Calculated properties

SrIrRhSe6 (P312); AM05; unit-cell volume: 208.4 Å³; number of formula units Z: 1
Ba6RhPtAg (P-31c); r2SCAN; unit-cell volume (Z = 2): 821.7 Å³; volume per atom: 45.65 Å³
CuInZrSe3 (P2_1/m); PBEsol; unit-cell volume (12 atoms): 277.3 Å³; volume per atom: 23.11 Å³
Cs2KAs (P6_3/mmc); PBE; unit-cell volume: 481.5 Å³; number of atoms in the cell: 8
MgAlAsTe (P3m1); r2SCAN+rVV10; unit-cell volume: 98.24 Å³; number of atoms in the cell: 4
o-lithium tetrahydridoborate; revPBE+D3; unit-cell volume: 185.3 Å³; number of formula units Z: 4; volume per atom: 7.720 Å³
Sc2Ge2Se5 (P-3m1); PBE+rVV10L; unit-cell volume: 213.5 Å³; number of atoms in the cell: 9
CaLa5Au6 (Immm); r2SCAN; unit-cell volume (Z = 2): 633.4 Å³
ScCrRh6 (P4/mmm); r2SCAN; unit-cell volume: 113.4 Å³; number of formula units Z: 1; volume per atom: 14.17 Å³
Ga2PAs (P3m1); PBE; unit-cell volume: 89.05 Å³; number of formula units Z: 1
Cs2AgTlCl6 (Fm-3m); r2SCAN; unit-cell volume (40 atoms): 1194 Å³
BaP2O6 (Pna21); r2SCAN; unit-cell volume: 506.9 Å³; number of atoms in the cell: 36; volume per atom: 14.08 Å³
Sr2Ir2GaSn (P4mm); r2SCAN; unit-cell volume: 148.5 Å³; number of formula units Z: 1; volume per atom: 24.75 Å³
Ba2ZnGe (Fm-3m); PBEsol; unit-cell volume (Z = 4): 505.8 Å³
MnWV4 (I-4m2); HSE06; unit-cell volume: 167.8 Å³; number of atoms in the cell: 12; volume per atom: 13.98 Å³
ZrNi4Sb2 (P4_2/mnm); LDA; unit-cell volume (14 atoms): 203.7 Å³; volume per atom: 14.55 Å³
TaNiSi (F-43m); WC; unit-cell volume: 177.8 Å³; number of atoms in the cell: 12
Sc2GeS5 (P6_3/mmc); r2SCAN+rVV10; unit-cell volume: 357.8 Å³; number of atoms in the cell: 16; volume per atom: 22.36 Å³
ThBi (Fm-3m); r2SCAN+rVV10; unit-cell volume: 269.9 Å³; number of atoms in the cell: 8
LiSiBO4 (I-4); HSE06; unit-cell volume: 132.0 Å³; number of atoms in the cell: 14
AgInOS (P2_1/c); PBEsol; unit-cell volume: 304.9 Å³; number of formula units Z: 4
Ca2Br3Cl (Pm); MACE-MPA-0 (machine-learned potential); unit-cell volume: 197.4 Å³; number of atoms in the cell: 6
Cu2O3 (R-3c); r2SCAN+U+rVV10; unit-cell volume (hexagonal axes, 30 atoms): 279.9 Å³
Hf2Nb2Al3 (P6/mmm); HISS; unit-cell volume (7 atoms): 124.4 Å³